Task: estimate the r²SCAN+rVV10 shifted to the HSE06 gap result for orthorhombic Mn2NiTe2 (Ibam, #72).
Answer: index of refraction for a-polarized light (589 nm) 4.70, index of refraction for b-polarized light (589 nm) 4.31 and refractive index along the c axis at 589 nm 4.26

Q: What does r2SCAN give for tetragonal SnAu3Sb2 (I4/mmm, #139)?
A: The intensity reflection coefficient at 450 nm is 82 %, the intensity reflection coefficient at 550 nm is 82 %, the intensity reflection coefficient at 633 nm is 82 % and the intensity reflection coefficient at 650 nm is 82 %.

Task: estimate the r2SCAN result for tetragonal Tl3Tb5 (I4/mcm, #140).
Answer: E_form -0.43 eV/atom

Task: estimate the r²SCAN + SOC result for p-type transport in orthorhombic Al2Sr3N4 (Pnna, #52).
Answer: 900 K Seebeck coefficient when doped to 1e+18 carriers per cubic centimeter 776 μV/K, 900 K Seebeck coefficient when doped to 1e+19 carriers per cubic centimeter 578 μV/K, 900 K Seebeck coefficient when doped to 1e+20 carriers per cubic centimeter 379 μV/K and 900 K Seebeck coefficient when doped to 1e+21 carriers per cubic centimeter 175 μV/K

Q: What does r²SCAN with HSE06 band edges give for Cr on Sn's site in BeZnSn2As4 (I-4) (site 2d at 0 0.5 0.75)?
A: The 300 K emission peak width (FWHM) for capture of a CBM electron by the 0 charge state is 0.23 eV.

Q: What does r2SCAN give for orthorhombic InIr2RhMg2Y3 (Amm2, #38)?
A: The Mg-site V_zz is -0.74 ×10²¹ V/m², the EFG asymmetry parameter η at the Mg site is 0.02, the magnitude of C_Q(Mg) is 3.55 MHz, the position of the highest-frequency peak in the magnesium NQR spectrum is 1.06 MHz and the Rh-site V_zz is -3.77 ×10²¹ V/m².

Task: estimate the SevenNet-0 (machine-learned potential) result for orthorhombic AlGa3PAs3 (Pmm2, #25) ((001) in-plane biaxial strain of +1%).
Answer: E_strain 1.340 meV atom⁻¹ and average in-plane stress (tensile positive) 0.932 GPa

Task: estimate the r²SCAN+rVV10 with HSE06 band edges result for an Al monovacancy in tetragonal Al2TeSe2 (I4_1md, #109) (growth conditions most conducive to defect formation).
Answer: defect formation energy at the valence band maximum (q = +3) 2.61 eV, defect formation energy at the valence band maximum (q = +2) 2.05 eV, defect formation energy at the valence band maximum (q = +1) 1.73 eV, defect formation energy at the valence band maximum (q = 0) 2.34 eV, defect formation energy at the valence band maximum (q = -1) 3.22 eV and defect formation energy at the valence band maximum (q = -2) 5.21 eV

Task: estimate the r²SCAN+rVV10 result for Fr6H5Br (C2/m).
Answer: energy above the convex hull 26 meV atom⁻¹, volumetric mass density 5.44 g cm⁻³ and formation energy per atom including spin-orbit coupling -0.498 eV/atom

Task: estimate the r²SCAN with HSE06 band edges result for interstitial H in BaWO4 (P21/c).
Answer: no. of unpaired e⁻ (charge +1) 0.00, no. of unpaired e⁻ (charge 0) 1 and no. of unpaired e⁻ (charge -1) 0.00

Q: What does r²SCAN+rVV10 give for amorphous In16P12Te72 (remark: a learned potential made the glass; this method failed its lab check; its conductivities tend to be low)?
A: The 100 K thermal conductivity by the Allen-Feldman (AF) method is 0.123 W/(m K), the 150 K thermal conductivity by the Allen-Feldman (AF) method is 0.127 W/(m K), the 200 K thermal conductivity by the Allen-Feldman (AF) method is 0.129 W/(m K), the 250 K thermal conductivity by the Allen-Feldman (AF) method is 0.130 W/(m K), the 400 K thermal conductivity by the Allen-Feldman (AF) method is 0.130 W/(m K) and the 500 K thermal conductivity by the Allen-Feldman (AF) method is 0.131 W/(m K).

Q: What does r²SCAN+rVV10 give for I4/mmm Bi2O2Se(103) on R-3m GeSb2Te4(0001)?
A: The work of separation is 0.38 J/m2 and the shortest interfacial contact distance is 3.17 angstrom.